Computed values

| formula | symmetry | case | theory | remark | result |
|---|---|---|---|---|---|
| TiCuGa2 | Cmcm | - | r2SCAN+SOC | - | volume 14.7 Å³/atom |
| Cs2CuBrCl6 | I4/mmm | - | HSE06 | - | calculated band gap 1.37 eV |
| Y5Hf3N8 | R-3m | - | r2SCAN | - | electrons per atom (filled shells, Y 4d) 1.6; band centre from the Fermi level (filled shells, Y 4d) -3.95 eV; electrons per atom (filled shells, Hf 5d) 2.1; band centre from the Fermi level (filled shells, Hf 5d) -4.40 eV; electrons per atom (filled shells, N 2p) 4.2; band centre from the Fermi level (filled shells, N 2p) -4.35 eV |
| silicon monoselenide | Cmc2_1 | temperature: 600, bands: hse06, carriers: holes, doping: 19 | strained cells' stresses (r2SCAN) | - | longitudinal modulus, as AMSET was given it 43 GPa |
| defect chalcopyrite cadmium gallium sulfide | - | at a temperature of 600 K | r2SCAN | - | lattice thermal conductivity (a) 3.2 W/(m K); lattice thermal conductivity (b) 3.2 W/(m K); lattice thermal conductivity (c) 3.3 W/(m K) |
| TlAcSeS | R3m | - | r2SCAN+rVV10 | - | electron mass (in the ab plane) 0.75 m_e; electron mass (along c) 1.4 m_e |
| Mg3InGa12 | P4/mmm | - | r2SCAN | - | field gradient Vzz (In) 4.37 ×10²¹ V/m²; field gradient's asymmetry (In) 0.00; quadrupole coupling size (In) 81.6 MHz; highest NQR line (In) 13.6 MHz |
| NaSc2BiO6 | R3 | at a pressure of 4 GPa | r2SCAN | without LO-TO splitting | highest zone-center phonon 675 cm-1 |
| fresnoite (Ba2TiSi2O8) | - | - | r2SCAN | signs depend on the cell's orientation | electrons' part of the Pockels coefficient (r51) 1.28 pm/V; electrons' part of the Pockels coefficient (r13) 1.23 pm/V; electrons' part of the Pockels coefficient (r33) -0.50 pm/V |
| NaBiIn4S8 | R3m | - | r2SCAN+rVV10 shifted to the HSE06 gap | - | refractive index at 589 nm (across c) 2.86; refractive index at 589 nm (along c) 2.99 |
| Sc2O2Te | I4/mmm | - | r2SCAN + spin-orbit coupling | The undoped crystal's own electrons and holes change the coefficient by 10 μV/K or more up to 10¹⁹ per cm³ at 600 K and up to 10²⁰ at 900 K, and the second set's often at heavier doping and lower temperature too. Those values hang on the gap, and on giving electrons and holes the same relaxation time. r2SCAN usually makes a gap too narrow. HSE06 gives these bands a gap of 0.55 eV | undoped Seebeck coefficient with scattering by density of states (300 K) 463 μV/K; undoped Seebeck coefficient with scattering by density of states (600 K) 270 μV/K; undoped Seebeck coefficient with scattering by density of states (900 K) 201 μV/K |
| Mn3TeO8 | P1 | - | r2SCAN+U and HSE06 | signs depend on the cell's orientation | piezoelectric strain coefficient (d31) 2.8 pC/N; piezoelectric strain coefficient (d32) 0.9 pC/N; piezoelectric strain coefficient (d33) -1.9 pC/N; piezoelectric strain coefficient (d34) 3.5 pC/N; piezoelectric strain coefficient (d35) 4.6 pC/N; piezoelectric strain coefficient (d36) -1.5 pC/N |